Computed values

Sr₂MnTiO₆ in P4/mmm, at 300 K / r²SCAN+U / phonon frequency below which 50% of the heat is carried 148 cm^-1 / phonon frequency below which 90% of the heat is carried 370 cm^-1
tantalum oxynitride in I4₁md, at 300 K / DFT-r2SCAN / phonon frequency below which 50% of the heat is carried 59 cm^-1 / phonon frequency below which 90% of the heat is carried 211 cm^-1
KSmTe₂ in R3̄m, at 300 K / r²SCAN+rVV10 / phonon frequency below which 50% of the heat is carried 51 cm^-1 / phonon frequency below which 90% of the heat is carried 107 cm^-1
C₆H₄Cl₂N₂NiO in P2/c, at 300 K / r²SCAN+rVV10 / phonon frequency below which 50% of the heat is carried 59 cm^-1 / phonon frequency below which 90% of the heat is carried 172 cm^-1
Hg₃OCl₄ in P2₁3, at 300 K / DFT-r2SCAN / phonon frequency below which 50% of the heat is carried 15 cm^-1 / phonon frequency below which 90% of the heat is carried 29 cm^-1
Ca₆ZrSe₈ in Fm3̄m, at 300 K / r²SCAN+rVV10 / phonon frequency below which 50% of the heat is carried 56 cm^-1 / phonon frequency below which 90% of the heat is carried 145 cm^-1
NiPtO₄ in Cmmm, at 600 K / r²SCAN+U / phonon frequency below which 50% of the heat is carried 107 cm^-1 / phonon frequency below which 90% of the heat is carried 219 cm^-1
PdCrSbO₆ in P4₂nm, at 300 K / r²SCAN+U / phonon frequency below which 50% of the heat is carried 104 cm^-1 / phonon frequency below which 90% of the heat is carried 201 cm^-1